With r2SCAN+rVV10, we obtain for triclinic C24H27NO6 (P1) a CBM effective mass of 5.30 m₀.
With r2SCAN+rVV10, we obtain for monoclinic Br6InK5 (C2/m) a CBM effective mass of 0.90 m₀.
With hybrid DFT (HSE06), we obtain for orthorhombic S3Sc2 (Fddd) (under an applied pressure of 1 GPa) (remark: doubtful) a CBM effective mass of 0.44 m₀.
With hybrid DFT (HSE06), we obtain for orthorhombic CaGeO4Sr (Cmcm) a CBM effective mass of 0.40 m₀.